DFT results

Within r2SCAN+U, AuCr$_3$O$_8$ (C2/m) is found to have a vibrational contribution to the entropy at 50 K of 35 J/(mol K), a vibrational contribution to the entropy at 100 K of 84 J/(mol K), a vibrational contribution to the entropy at 200 K of 179 J/(mol K), a vibrational contribution to the entropy at 298 K of 257 J/(mol K), a vibrational contribution to the entropy at 600 K of 428 J/(mol K) and a vibrational contribution to the entropy at 1000 K of 571 J/(mol K).